{"formula": "Ba2 Ca1 O6 Pd3", "sg": "Fmmm, orthorhombic", "xc": "r2SCAN + spin-orbit coupling", "intrinsic Seebeck coefficient at 900 K with DOS scattering [uV/K]": 64}